DFT results

At the r2SCAN meta-GGA level, Y6VO12 (R-3) shows a volume of 13.1 Å³/atom. According to r2SCAN meta-GGA, CrSn2Se4 (Pbam) has a plasma frequency of 1.95 eV, a rms Fermi velocity of 3.12 ×10⁵ m/s, a resistivity times mean free path of 45.1 ×10⁻¹⁶ Ω m², a lowest plasma frequency of 1.33 eV, a highest plasma frequency of 2.20 eV and a resistivity times mean free path along best axis of 36.1 ×10⁻¹⁶ Ω m². At the HSE06 hybrid DFT level, ordered Hg0.8Zn0.2S(100) (I-4m2) (slab thickness = 8.1 Å) shows a calculated band gap of 1.75 eV. At the r2SCAN+rVV10 level, CHAgO2 (Pccn) shows an electron density of states mass of 3.0 m_e, an effective density of conduction states at 300 K of 1.3e+20 per cm³, a distance to the next conduction band of 0.14 eV, a hole mass of 2.4 m_e, a hole density of states mass of 5.8 m_e and an effective density of valence states at 300 K of 3.5e+20 per cm³. According to GFN1-xTB (tight binding), 2H-WSe2 (applied [11-20]–[0001] shear of +1.8%) has an energy relative to the unstrained cell of 0.323 meV/atom and a shear stress of 0.296 GPa. According to r2SCAN meta-GGA, Li3Lu(BO3)2 (P2_1/c) has an electrons per atom (filled shells, Lu 5d) of 1.2, a band centre from the valence band top (filled shells, Lu 5d) of -3.33 eV, an electrons per atom (filled shells, Lu 4f) of 14, a band centre from the valence band top (filled shells, Lu 4f) of -1.66 eV, an electrons per atom (filled shells, B 2p) of 1.0 and a band centre from the valence band top (filled shells, B 2p) of -4.36 eV. According to r2SCAN+rVV10, glassy TiO<sub>2</sub>-doped SiO<sub>2</sub> (12 mol% TiO<sub>2</sub>) (remark: a learned potential made the glass; the cells have voids) has a density of 2.38 g/cm³. According to r2SCAN meta-GGA, La3PdZn2 (P4/mmm) has a shear modulus of 18.9 GPa, a Young's modulus of 50.9 GPa, a Poisson ratio of 0.35, a density of 7.00 g/cm³, a hydrostatic bulk modulus of 55.9 GPa and a universal anisotropy index of 0.39. According to r2SCAN meta-GGA, KNaNdTaO5 (P4/nmm) has a mean electron mass of 0.91 m_e. At the r2SCAN meta-GGA level, a Ti3Au/c-BN(001) Schottky contact shows an interface energy of 2.71 J/m². According to r2SCAN meta-GGA, Hf6MoAl (I4/mmm) has an interband ε2 (0.5 eV) of 93, an interband ε2 (0.75 eV) of 58, an interband ε2 (1 eV) of 41, an interband ε2 (1.25 eV) of 35, an interband ε2 (1.5 eV) of 27 and an interband ε2 (2 eV) of 23. At the r2SCAN meta-GGA level, Cu2CdGeTe2S2 (C2) shows a net moment of 0.00 μB/atom.